Simulation summary

compound & symmetry & system & functional & formation energy with Fermi level at valence band top (charge +2) [eV] & formation energy with Fermi level at valence band top (charge +1) [eV] & formation energy with Fermi level at valence band top (charge 0) [eV] & formation energy with Fermi level at valence band top (charge -1) [eV] \\
\hline
NaKS & Pnma & nitrogen substitutional on sulfur, in the growth regime where the defect forms most readily & r2SCAN with HSE06 band edges & 0.45 & 1.33 & 2.49 & 5.34 \\